{"formula": "InGaAlSb3", "sg": "#44", "case": "n-type conduction", "xc": "HSE06 + SOC", "Seebeck coefficient at 300 K and a carrier concentration of 1e+18 cm⁻³ [μV K⁻¹]": -160, "Seebeck coefficient at 300 K and a carrier concentration of 1e+19 cm⁻³ [μV K⁻¹]": -110, "Seebeck coefficient at 300 K and a carrier concentration of 1e+20 cm⁻³ [μV K⁻¹]": -94}
{"formula": "BiInS", "sg": "#12", "case": "n-type conduction", "xc": "HSE06 + SOC", "Seebeck coefficient at 300 K and a carrier concentration of 1e+18 cm⁻³ [μV K⁻¹]": -303, "Seebeck coefficient at 300 K and a carrier concentration of 1e+19 cm⁻³ [μV K⁻¹]": -134, "Seebeck coefficient at 300 K and a carrier concentration of 1e+20 cm⁻³ [μV K⁻¹]": -42}